First-principles data

CuInSiSe4 [I-4]; HSE06 hybrid DFT; calculated least direct gap 2.19 eV; calculated band gap with spin-orbit coupling 2.14 eV
magnesium indium selenide [R-3m]; HSE06 hybrid DFT; calculated least direct gap 1.29 eV; calculated band gap with spin-orbit coupling 1.15 eV; calculated least direct gap with spin-orbit coupling 1.15 eV
Ba5Mo2O10 [Cc]; r2SCAN+U; calculated least direct gap 1.54 eV
Li7O6Sb [R3]; r2SCAN meta-GGA; calculated least direct gap 4.69 eV; calculated band gap with spin-orbit coupling 4.57 eV